Calculated properties

[r²SCAN+rVV10] NpTl8S6 in R-3: unit cell volume (hexagonal axes, Z = 3) = 1305 Å³
[r²SCAN] GaIn3YN5 in R3m: unit cell volume (hexagonal axes) = 457.9 Å³, number of formula units Z = 3, volume per atom = 15.26 Å³
[r²SCAN+rVV10] NbRhNi2 in Pmmn: volume of the conventional unit cell (Z = 2) = 102.2 Å³, volume per atom = 12.77 Å³
[r²SCAN+rVV10] HfTe in R-3m: volume of the unit cell (hexagonal axes, 12 atoms) = 337.8 Å³
[MACE-MPA-0 (machine-learned potential)] Na2Cs2OIBr in I4mm: unit cell volume (Z = 2) = 472.9 Å³
[PET-MAD-S 1.6 (machine-learned potential)] Nb in Fd-3m: unit cell volume = 447.2 Å³, number of atoms in the cell = 24
[r²SCAN+rVV10] InSbSe in Pm: cell volume V = 200.8 Å³, number of atoms in the cell = 6
[PBEsol] OsLiF6 in R-3: volume of the unit cell (hexagonal axes, Z = 3) = 324.8 Å³, volume per atom = 13.53 Å³